Simulation summary

We ran optB86b-vdW on InSeS2 (space group P1) (remark: doubtful: it includes the strain energy of another functional's geometry) and found that its mixing energy relative to InSe3 and InS3 in the P1 structure is -0.244 meV per atom.